Computed values

r2SCAN+rVV10 predicts that amorphous Ge$_{30}$Te$_{57}$Se$_{13}$ (remark: a learned potential made the glass; its conductivities tend to be high) has a k$_{min}$(300 K) in the Cahill-Pohl model of 0.25 W/m·K, a Cahill-Pohl minimum thermal conductivity at high temperature of 0.25 W/m·K, a longitudinal speed of sound of 2.26 km s⁻¹ and a S-wave velocity of 1.24 km s⁻¹. r2SCAN+rVV10 predicts that NaIBr$_3$ [P$\bar{1}$] has an absolute value of the nuclear quadrupole coupling constant of iodine of 2527 MHz and a highest nuclear quadrupole resonance frequency of iodine of 745 MHz. r2SCAN gives TaNb$_2$B$_2$ [P4/mbm] a shear modulus μ of 186 GPa and an E-modulus of 450 GPa. r2SCAN+rVV10 predicts that C14H13BrF4N2O [P-1] has an electron DOS effective mass of 5.7 mₑ, an electron effective density of states (Nc) at 300 K of 3.4e+20 cm^-3, a spacing of the two lowest CBs of 0.00 eV, a hole effective mass m$_p$* of 15 mₑ, a m$_{dh}$* of 9.0 mₑ and a N$_V$ (300 K) of 6.8e+20 cm^-3. r2SCAN predicts that YRh$_3$P$_2$(11$\bar{3}$) [C2/m] has a WF of 4.29 eV. PBEsol gives GaNbF$_6$ [Fm$\bar{3}$m] (remark: without LO-TO splitting) a highest-frequency Γ mode without LO–TO splitting of 659 1/cm. r2SCAN gives NbAl2 [Cmcm] a real permittivity ε′ at 633 nm of 6.9 and a dielectric loss factor ε″ at 633 nm wavelength of 18. HSE06 gives SiO$_2$/Si(001):Sb_Si, interface site, graded model (1.69×10¹⁴/cm²) (remark: a nearly equal site gives another shift; an idealized interface; this method failed its lab check) an energy change on moving the impurity from bulk silicon to the interface of 0.07 eV. r2SCAN+U and HSE06 predicts that NiMn$_4$O$_8$ [C2/m] has a strongest IR peak position of 425 1/cm, an integrated intensity of the strongest infrared absorption band of 3311 km/mol, a total infrared intensity of 10492 km/mol and a highest polar LO phonon frequency of 723 1/cm. r2SCAN+rVV10 gives TiN(001) bonded to orthorhombic perovskite-type LaScO$_3$(100) an interface spacing of 2.00 Å. r2SCAN gives Ta$_2$CrFe [P4/mmm] a C11 of 343 GPa, a C12 of 196 GPa, a C13 of 143 GPa, a C33 of 400 GPa, a C44 of 71.9 GPa and a C66 of 149 GPa. PBEsol+DMFT gives Ni$_5$In$_2$Sn [I4/mmm] a highest long-lived on-site d-electron moment in the paramagnetic (PM) phase of 0.297 μ_B, a maximum equal-time d-shell moment of 1.031 μ_B and a quasi-particle mass in units of the bare band mass of 1.566. r2SCAN shifted to the HSE06 gap predicts that Ca$_3$AgHf$_3$F$_{20}$ [P6$_3$/m] has a long-wavelength refractive index of 1.59, an ε$_∞$ of 2.53, an index of refraction n for 589 nm light of 1.72, a double refraction at long wavelengths of 0.333, a Δn at 589 nm of 0.625 and an E$_{onset}$ (direct absorption, α = 1/μm) of 2.84 eV. r2SCAN predicts that D03 FeCo$_3$ has a D(E$_F$) of 0.89 per eV per atom. r2SCAN predicts that Rb$_2$Ga$_2$O(PO$_4$)$_2$ [P$\bar{1}$] has a m* of holes at 10° from the a-axis of 5.9 mₑ, a hole mass 11° off the (010) normal of 11 mₑ and a hole mass 14° off the c-axis of 16 mₑ. r2SCAN with HSE06 band edges gives a Ca vacancy (VCa) in CaMgGe$_2$O$_6$ [C2/c] a free-to-bound emission linewidth at 300 K (electron capture in charge state -1) of 0.73 eV. HSE06 with spin–orbit coupling predicts that electrons in AgBO2 [I-42d] has a maximum PF/τ at 300 K of 2.9 ×10¹⁰ W/(m K² s), a maximum PF/τ at 600 K of 8.1 ×10¹⁰ W/(m K² s) and a maximum PF/τ at 900 K of 15 ×10¹⁰ W/(m K² s). r2SCAN predicts that TiTaN$_2$ [P4/mmm] (remark: has imaginary modes) has a largest imaginary phonon frequency of -37 1/cm and a high-frequency edge of the phonon DOS of 638 1/cm. r2SCAN gives EuPd$_2$Ge [Pnma] a principal component of the electric field gradient at the europium site of 9.79 ×10²¹ V/m², an EFG asymmetry parameter η at the Eu site of 0.54, an absolute value of the nuclear quadrupole coupling constant of europium of 214 MHz, a highest nuclear quadrupole resonance frequency of europium of 61.0 MHz, a principal component of the electric field gradient at the palladium site of 6.92 ×10²¹ V/m² and an EFG asymmetry parameter η at the Pd site of 0.78. r2SCAN+D4 predicts that CsAcTeSe [R3m] ([11$\bar{2}$0] axis strained uniaxially by +1%) has a static dielectric constant κ of 10.8. r2SCAN+rVV10 gives a Ta$_5$Ge$_3$(101)/AgCoO$_2$(0001) junction a minimum atom–atom distance between film and substrate of 1.98 Å and an interfacial dipole energy of 0.55 eV. r2SCAN gives Ni9IrGa2 [P4/mmm] a Ga 4p orbital occupancy per atom of 2.6 and a Ga 4p-band center vs. E$_F$ (occupied states) of -4.41 eV. r2SCAN gives cascandite (CaScSi$_3$O$_8$(OH)) a total magnetic moment per atom of 0.00 Bohr magnetons per atom. r2SCAN gives Mn$_4$CuZnC$_2$ [P$\bar{6}$m2] a μ_0M_s of 1.35 T and a P(E$_F$) of -43 %.